Calculations on tetragonal V4N3 [No. 139] with PET-MAD-S 1.6 (machine-learned potential) yield a unit cell volume (Z = 2) of 130.6 Å³ and a volume per atom of 9.332 Å³.
Calculations on cubic Cu2O [No. 224] with MACE-MPA-0 (machine-learned potential) yield a unit cell volume of 79.05 Å³ and a number of formula units Z of 2.
With PET-MAD-S 1.6+D3(BJ) (machine-learned potential), we obtain for ScGaAlN3 [Imm2] a unit cell volume (12 atoms) of 114.8 Å³.
Calculations on tetragonal CsO4I [No. 141] with r²SCAN yield a volume of the conventional unit cell of 528.1 Å³ and a number of atoms in the cell of 24.
With GGA-PBEsol, we obtain for orthorhombic SnSi5C2 [No. 38] a unit-cell volume of 251.3 Å³, a number of formula units Z of 2 and a volume per atom of 15.71 Å³.
With GGA-PBEsol, we obtain for tetragonal GaAcGe [No. 109] a unit cell volume of 296.8 Å³ and a number of atoms in the cell of 12.
Calculations on tetragonal AgPd5Ti4 [No. 123] with r²SCAN yield a volume of the conventional unit cell of 156.0 Å³ and a number of formula units Z of 1.
With r2SCAN+rVV10, we obtain for La6GeS4 [Cmcm] a unit-cell volume of 1203 Å³ and a number of formula units Z of 4.
Calculations on trigonal ZnMg2O3 [No. 164] with PET-OMat-S+D3(BJ) (machine-learned potential) yield a unit-cell volume (6 atoms) of 57.29 Å³.
With PET-MAD-S 1.6+D3(BJ) (machine-learned potential), we obtain for Sn4CdHg3Se8 [R3m] a unit-cell volume (hexagonal axes) of 1428 Å³, a number of atoms in the cell of 48 and a volume per atom of 29.75 Å³.
Calculations on trigonal Ru2SrO6 [No. 162] with PET-OMAD-S (machine-learned potential) yield a unit cell volume (9 atoms) of 121.2 Å³.
Calculations on orthorhombic Au2O3 [No. 43] with SevenNet-l3i5 (machine-learned potential) yield a conventional cell volume of 562.2 Å³, a number of atoms in the cell of 40 and a volume per atom of 14.05 Å³.
With r2SCAN+U+rVV10, we obtain for LiVCl3 [P6322] a conventional cell volume of 197.3 Å³, a number of formula units Z of 2 and a volume per atom of 19.73 Å³.
With PET-OMAD-S (machine-learned potential), we obtain for cubic Ga3AlSb4 [No. 215] a volume of the unit cell of 229.4 Å³ and a number of formula units Z of 1.
With GGA-PBEsol, we obtain for cubic Mn2NiS4 [No. 227] a unit cell volume of 833.6 Å³ and a number of formula units Z of 8.
Calculations on Sr5Sn2P6 [Pbam] with HSE yield a cell volume of 702.3 Å³, a number of atoms in the cell of 26 and a volume per atom of 27.01 Å³.
Calculations on cubic Zr2BaTlO6 [No. 225] with r²SCAN yield a volume of the unit cell of 585.2 Å³, a number of atoms in the cell of 40 and a volume per atom of 14.63 Å³.
Calculations on monoclinic Cu2AgNi [No. 3] with GGA-PBEsol yield a volume of the conventional unit cell of 99.65 Å³, a number of formula units Z of 2 and a volume per atom of 12.46 Å³.
With r²SCAN, we obtain for cubic CdAu3 [No. 225] a cell volume (16 atoms) of 291.6 Å³ and a volume per atom of 18.22 Å³.
With PET-OMat-S (machine-learned potential), we obtain for tetragonal Ca2GeSiN4 [No. 82] a unit cell volume of 207.0 Å³, a number of formula units Z of 2 and a volume per atom of 12.93 Å³.
With r²SCAN, we obtain for orthorhombic BAl2InN3P [No. 38] a cell volume (16 atoms) of 196.5 Å³ and a volume per atom of 12.28 Å³.
Calculations on epsilon-NbN with r²SCAN yield a unit cell volume (Z = 4) of 86.55 Å³ and a volume per atom of 10.82 Å³.
Calculations on monoclinic CrNa3H6 [No. 12] with r²SCAN yield a unit cell volume of 223.3 Å³ and a number of formula units Z of 2.
Calculations on hexagonal Cu2YMg [No. 194] with r²SCAN yield a conventional cell volume of 148.1 Å³ and a number of atoms in the cell of 8.